Calculated properties

perovskite LaRhO3
functional: r2SCAN0
volume of the conventional unit cell: 245.6 Å³
number of formula units Z: 4
volume per atom: 12.28 Å³